Simulation summary

When RbAg2SbS4 [P3_221] is calculated with HSEsol, the cell volume (Z = 3) is 625.4 Å³. We ran r2SCAN meta-GGA on GeTa2O6 [C2/c] and found that its conventional cell volume (Z = 4) is 453.6 Å³ and its volume per atom is 12.60 Å³. We ran DFT (PBEsol) on BaNbB4 [P6/mmm] and found that its conventional cell volume is 69.59 Å³ and its number of atoms in the cell is 6. We ran SCAN+rVV10 on ordered KTa0.5Nb0.5O3 [Fm-3m] and found that its conventional cell volume (40 atoms) is 504.9 Å³. When RbLiOsBr6 [P312] is calculated with r2SCAN+rVV10, the unit-cell volume (Z = 1) is 292.5 Å³. We ran r2SCAN meta-GGA on Sc6Ru5Sn [Immm] and found that its volume of the unit cell is 411.6 Å³ and its number of formula units Z is 2. When Ba2ZrHfO6 [P4/mmm] is calculated with DFT (PBEsol), the volume of the unit cell is 145.4 Å³, the number of formula units Z is 1 and the volume per atom is 14.54 Å³. We ran r2SCAN meta-GGA on Ga4AlN2P3 [R3m] and found that its cell volume V (hexagonal axes, 30 atoms) is 496.0 Å³. When Sr2CaIn2Sb4 [C2/m] is calculated with DFT (PBEsol), the cell volume V (18 atoms) is 557.3 Å³. When AgGaTeSe [I2_12_12_1] is calculated with HSE06+D3, the conventional cell volume is 423.8 Å³ and the number of atoms in the cell is 16. We ran r2SCAN meta-GGA on Ca3RuO5 [P2_1/c] and found that its unit cell volume (Z = 4) is 482.0 Å³ and its volume per atom is 13.39 Å³. We ran DFT (PBEsol) on Cu4Hg2Si2Te7S [P1] and found that its unit cell volume (16 atoms) is 420.8 Å³. We ran DFT-LDA on Cs3Au2I [Immm] and found that its cell volume (Z = 2) is 539.9 Å³. We ran DFT (PBEsol) on molybdenum diboride (MoB2) [P6_3/mmc] and found that its unit cell volume is 108.1 Å³, its number of atoms in the cell is 12 and its volume per atom is 9.006 Å³. We ran r2SCAN meta-GGA on Y7CmB16 [P6/mmm] and found that its unit cell volume is 293.0 Å³ and its number of atoms in the cell is 24. We ran HSE06 hybrid DFT on NaCl-type gadolinium nitride and found that its volume of the conventional unit cell is 123.3 Å³ and its number of atoms in the cell is 8.